At the r²SCAN+rVV10 level, Mg3In2S6 (R3) shows a nearest neighbours (Mg–S) of 2.36 Å and a nearest neighbours (In–S) of 2.47 Å.
According to r²SCAN+rVV10, C$_8$H$_{34}$Al$_2$N$_6$O$_{16}$P$_4$ (P$\bar{1}$) has a nearest neighbours (N–H) of 1.03 Å, a nearest neighbours (H–C) of 1.09 Å, a nearest neighbours (P–O) of 1.51 Å and a nearest neighbours (Al–O) of 1.74 Å.
According to r2SCAN, BaPm2PtO5 (P4/mbm) has a nearest neighbours (Pt–O) of 2.01 Å, a nearest neighbours (Pm–O) of 2.30 Å and a nearest neighbours (Ba–O) of 2.96 Å.
According to r2SCAN, Zr6GaP2 (P-62m) has a nearest neighbours (Zr–Ga) of 2.67 Å and a nearest neighbours (Zr–P) of 2.73 Å.
According to r2SCAN, La$_2$Au$_3$GaAl$_4$ (P$\bar{4}$m2) has a nearest neighbours (Au–Al) of 2.52 Å, a nearest neighbours (Ga–Al) of 2.62 Å and a nearest neighbours (La–Al) of 3.34 Å.
According to r2SCAN, Ba$_3$BP$_3$O$_{12}$ (Ibca) has a nearest neighbours (B–O) of 1.45 Å, a nearest neighbours (P–O) of 1.51 Å and a nearest neighbours (Ba–O) of 2.65 Å.
According to r2SCAN, Ga$_2$Al$_5$ (R$\bar{3}$m) has a nearest neighbours (Al–Al) of 2.73 Å and a nearest neighbours (Ga–Al) of 2.78 Å.
According to r²SCAN+rVV10, SrPb$_2$MgCl$_8$ (P2/m) has a nearest neighbours (Mg–Cl) of 2.53 Å, a nearest neighbours (Sr–Cl) of 2.85 Å and a nearest neighbours (Pb–Cl) of 2.87 Å.
According to r²SCAN+rVV10, Cs$_3$Ce$_2$AcTe$_6$ (C2/m) has a nearest neighbours (Ce–Te) of 3.23 Å, a nearest neighbours (Ac–Te) of 3.33 Å and a nearest neighbours (Cs–Te) of 3.77 Å.
At the r2SCAN level, Ba$_{14}$SrMg (Amm2) shows a nearest neighbours (Ba–Mg) of 4.10 Å, a nearest neighbours (Ba–Sr) of 4.20 Å and a nearest neighbours (Ba–Ba) of 4.26 Å.
According to r²SCAN+rVV10, BaCaSnBr6 (P42nm) has a nearest neighbours (Ca–Br) of 2.89 Å, a nearest neighbours (Sn–Br) of 2.97 Å and a nearest neighbours (Ba–Br) of 3.15 Å.
According to r2SCAN, PdNb$_2$O$_6$ (C2/c) has a nearest neighbours (Nb–O) of 1.81 Å and a nearest neighbours (Pd–O) of 2.00 Å.
At the r2SCAN level, Mn4InGaC2 (P-6m2) shows a nearest neighbours (Mn–C) of 1.98 Å, a nearest neighbours (Mn–Ga) of 2.66 Å and a nearest neighbours (Mn–In) of 2.86 Å.
At the r2SCAN level, Ca$_3$Pt$_5$Al$_6$ (Pmmn) shows a nearest neighbours (Pt–Al) of 2.52 Å, a nearest neighbours (Ca–Al) of 2.97 Å and a nearest neighbours (Ca–Pt) of 2.99 Å.
At the r2SCAN level, In$_2$Ga$_{17}$ (R$\bar{3}$m) shows a nearest neighbours (Ga–Ga) of 2.55 Å and a nearest neighbours (In–Ga) of 3.10 Å.
According to r2SCAN, Sc$_2$Ir (Fd$\bar{3}$m) has a nearest neighbours (Sc–Ir) of 2.71 Å.
At the r2SCAN level, CoPt$_3$ (R$\bar{3}$m) shows a nearest neighbours (Co–Pt) of 2.60 Å and a nearest neighbours (Pt–Pt) of 2.73 Å.
According to r2SCAN, Rh5CuAl6 (Immm) has a nearest neighbours (Cu–Al) of 2.56 Å and a nearest neighbours (Rh–Al) of 2.57 Å.
According to r²SCAN+rVV10, KPdNpTe3 (P21/m) has a nearest neighbours (Pd–Te) of 2.65 Å, a nearest neighbours (Np–Te) of 3.05 Å and a nearest neighbours (K–Te) of 3.50 Å.
At the r2SCAN level, Ba$_4$Cu$_3$Al (Pmm2) shows a nearest neighbours (Cu–Cu) of 2.46 Å, a nearest neighbours (Cu–Al) of 2.49 Å and a nearest neighbours (Ba–Cu) of 3.24 Å.
At the r²SCAN+U level, CsV$_2$WO$_8$ (P$\bar{3}$m1) shows a nearest neighbours (V–O) of 1.62 Å, a nearest neighbours (W–O) of 1.93 Å and a nearest neighbours (Cs–O) of 3.31 Å.
At the r2SCAN level, Li$_5$NbO$_5$ (C2/m) shows a nearest neighbours (Li–O) of 1.93 Å and a nearest neighbours (Nb–O) of 1.98 Å.
At the r²SCAN+U level, Mg$_{14}$CoCrO$_{16}$ (Pmmm) shows a nearest neighbours (Cr–O) of 1.99 Å, a nearest neighbours (Mg–O) of 2.03 Å and a nearest neighbours (Co–O) of 2.11 Å.
At the r2SCAN level, V2CAs (P63/mmc) shows a nearest neighbours (V–C) of 2.07 Å and a nearest neighbours (V–As) of 2.53 Å.